Calculated properties

| compound | symmetry | theory | volume [Å³ per atom] |
|---|---|---|---|
| CsICl$_{4}$ | I4/mcm, tetragonal | r2SCAN+rVV10 | 36.7 |
| Si$_{3}$O$_{4}$BrCl$_{3}$ | C2, monoclinic | r2SCAN | 29.3 |
| AlBN$_{2}$ | R3m, rhombohedral | PBE | 8.4 |
| Ca2MgGaN3 | Cm | r2SCAN | 14.3 |
| CsRbCoH5 | Amm2 | r2SCAN | 17.4 |
| Ag$_{4}$TeS$_{7}$ | R3, rhombohedral | PBEsol | 20.0 |
| Bi$_{2}$Pd$_{2}$Li$_{3}$ | P$\bar{4}$m2, tetragonal | r2SCAN | 18.9 |
| Mg5Ga3 | Pnma | r2SCAN | 19.5 |